CuI (space group P-3m1)
functional: HSE06+D3
unit cell volume: 101.3 Å³
number of atoms in the cell: 4

Cs2HgGe (space group Cmcm)
functional: r2SCAN+rVV10
unit cell volume (16 atoms): 635.4 Å³
volume per atom: 39.71 Å³

Zn2WMoO6 (space group P2_1/c)
functional: r2SCAN+U
unit cell volume: 216.6 Å³
number of atoms in the cell: 20
volume per atom: 10.83 Å³

AuInSe2 (space group P42/m)
functional: DFT (r2SCAN)
unit cell volume: 259.0 Å³
number of formula units Z: 2

Ba2V2Te2O11 (space group P21/m)
functional: BLYP
unit cell volume (34 atoms): 611.7 Å³

YSbSe (space group I4/mmm)
functional: r2SCAN+rVV10
unit cell volume (Z = 4): 302.2 Å³

ZrPd5Ag2 (space group I4/mmm)
functional: EAM (force field)
unit cell volume: 263.4 Å³
number of atoms in the cell: 16

GaAlO3 (space group R3)
functional: SevenNet-0 (machine-learned potential)
unit cell volume (hexagonal axes): 293.7 Å³
number of formula units Z: 6

TiRh2Ga (space group Fm-3m)
functional: vdW-DF-cx
unit cell volume: 222.5 Å³
number of atoms in the cell: 16
volume per atom: 13.90 Å³

AgPbCrF6 (space group P-31c)
functional: PBE+U
unit cell volume (18 atoms): 296.3 Å³

SnPb5SeTeS4 (space group Pm)
functional: PET-OMat-S (machine-learned potential)
unit cell volume: 350.9 Å³
number of atoms in the cell: 12
volume per atom: 29.24 Å³

ZrRuRhZn (space group Pmmm)
functional: DFT-PBEsol
unit cell volume: 59.64 Å³
number of formula units Z: 1

BiBO3 (space group P21/c)
functional: DFT (r2SCAN)
unit cell volume: 262.6 Å³
number of atoms in the cell: 20

BaPbSe3 (space group C2/m)
functional: DFT-PBEsol
unit cell volume (Z = 4): 642.0 Å³

Au4AgCuAl2 (space group R-3m)
functional: DFT (r2SCAN)
unit cell volume (hexagonal axes, 24 atoms): 382.0 Å³

Ti3VC2N2 (space group P4mm)
functional: GFN1-xTB (tight binding)
unit cell volume: 70.96 Å³
number of atoms in the cell: 8

dimercury diiodide (space group I4/mmm)
functional: BEEF-vdW
unit cell volume: 342.3 Å³
number of atoms in the cell: 8

WNi2Si2 (space group I4/mmm)
functional: DFT (r2SCAN)
unit cell volume: 122.5 Å³
number of formula units Z: 2

Sr2Rh3Ir2B4 (space group Cmmm)
functional: DFT (r2SCAN)
unit cell volume (Z = 4): 636.7 Å³
volume per atom: 14.47 Å³

Ni2GeSb (space group P-6m2)
functional: DFT (r2SCAN)
unit cell volume (Z = 1): 61.78 Å³

InGa2AlSe4 (space group P3m1)
functional: PET-OMat-S+D3(BJ) (machine-learned potential)
unit cell volume: 410.4 Å³
number of formula units Z: 2

B2 AuCd (space group Pm-3m)
functional: DFT (r2SCAN)
unit cell volume: 37.66 Å³
number of formula units Z: 1

tetragonal SrTiO3 (space group I4/mcm)
functional: CHGNet 0.3.0 (machine-learned potential)
unit cell volume (Z = 4): 245.2 Å³

NiFe (space group Pm-3m)
functional: DFT (LDA)
unit cell volume: 21.26 Å³
number of formula units Z: 1